First-principles data

formula  symmetry  functional  result
HfTl₂O₂F₂  I4/mmm  HSE  unit cell volume 265.2 Å³; number of formula units Z 2
Cs2VS3  Cmcm  r²SCAN+rVV10  unit cell volume (24 atoms) 716.9 Å³; volume per atom 29.87 Å³